Computed values

* HKSn (#40), (100) surface, 14.0 Å thick film: HSE06 height difference between the highest and lowest nuclei in the film 11.69 Å, minimum atomic pair distance r_min 1.800 Å